Crystal & Symmetry & Case & Method & Remark & Mean electron mass [electron masses] \\
\hline
In$_{2}$NaSbO$_{6}$ & R3 & - & r²SCAN & - & 0.27 \\
GaVO$_{4}$ (gallium vanadate) & Cmcm & - & r²SCAN & doubtful & 3.37 \\
NpY$_{3}$Li$_{4}$Te$_{8}$ & R$\bar{3}$m & - & r2SCAN+rVV10 & - & 0.40 \\
Mo$_{5}$Ag$_{4}$O$_{17}$ & P$\bar{1}$ & - & r²SCAN & - & 4.50 \\
AgScSe$_{2}$ & P$\bar{3}$m1 & under biaxial strain of +2.25% in the (10$\bar{1}$0) plane & GGA-PBEsol & doubtful: the gap is so narrow that the bands may be inverted & 0.38 \\
Ca2Mg4Te3S3 & C2/m & - & GGA-PBEsol & - & 0.42 \\
SrPbW2Se8 & I-4 & - & r²SCAN & doubtful: two programs disagree under PBEsol & 1.59 \\
SrTeO$_{3}$ (strontium tellurite) & P2$_{1}$/c & - & r²SCAN & - & 1.30 \\
PtGeSe$_{3}$ & C2/m & - & r2SCAN+rVV10 & - & 0.38 \\
NpBaCsO$_{4}$ & I4mm & - & r²SCAN & - & 4.30 \\
NbSeSH & P3m1 & (3+3) SL & HSE06+D3(BJ) & - & 0.58 \\
SrGeO3 & Pm-3m & - & r2SCAN, without spin-orbit coupling, over all directions & - & 0.19 \\
AlCd$_{2}$AgS$_{4}$ & I$\bar{4}$2m & - & r2SCAN, without spin-orbit coupling, over all directions & - & 0.22 \\
LiV$_{3}$O$_{12}$Te$_{2}$ & P$\bar{1}$ & - & r²SCAN & - & 3.70 \\
RbClF4 & C2/c & - & r²SCAN & - & 9.50 \\
Ba$_{5}$B$_{3}$O$_{9}$Cl & C222$_{1}$ & - & r²SCAN & - & 0.70 \\
Cr$_{2}$PdBaO$_{8}$ & P$\bar{3}$ & - & r²SCAN & - & 6.10 \\
PrPbRbBr$_{6}$ & P$\bar{3}$1c & - & r2SCAN+rVV10 & - & 16.00 \\
Tl2USnTe4 & P2/m & - & r2SCAN+rVV10 & - & 6.00 \\
Sn$_{3}$Nb$_{2}$S$_{10}$ & C2/m & [010], [100] shear strain component = +4.5% & optB88-vdW & - & 0.96 \\
V$_{2}$LiNaSe$_{3}$S & C2/m & under biaxial strain of +3% in the (001) plane & r2SCAN+D3(BJ) & - & 0.89 \\
C$_{12}$H$_{11}$ClN$_{2}$O$_{8}$ & C2/c & - & r2SCAN+rVV10 & - & 3.30 \\
HgAg$_{4}$Si$_{2}$S$_{7}$ & Cc & - & r²SCAN & - & 0.28 \\
Hf2I3Br3 & P-62m & - & r2SCAN+rVV10 & - & 1.20 \\
NaCdSbS3 & C2/c & - & r²SCAN & - & 0.50 \\
RhC$_{6}$N$_{6}$H$_{3}$ & P$\bar{3}$1m & under biaxial strain of -2.4% in the (0001) plane & HSE & - & 2.05 \\
SrInF5 & P-1 & - & GGA-PBEsol & - & 0.60 \\
NaCHN$_{4}$·H$_{2}$O & Pmma & - & r2SCAN+rVV10 & - & 2.50 \\
Fe$_{4}$P$_{3}$O$_{15}$H$_{3}$ & C2/c & - & r2SCAN+U & - & 48.00 \\
NbGaBa$_{2}$O$_{6}$ & P4/mmm & ε_[100] = -2.4%, uniaxial & r2SCAN+D3(BJ)-ATM & - & 0.44 \\
Mg2SnSiAs4 & I-42m & - & r²SCAN & - & 0.08 \\
Cr7(PO4)6 & P-1 & - & r2SCAN+U & - & 6.60 \\